Computed values

| Compound | Space group | Case | Functional | Result |
|---|---|---|---|---|
| GaZnAgS3 | Cm | 600 K | r2SCAN meta-GGA | lattice thermal conductivity along the a axis 1.1 W/m-K; lattice thermal conductivity along the b axis 1.6 W/m-K; lattice thermal conductivity along the c axis 1.1 W/m-K |
| Hf3Fe2In | P4/mmm | - | r2SCAN meta-GGA | minimum hafnium–iron bond distance d_min 2.69 Å; minimum hafnium–indium bond distance d_min 3.09 Å |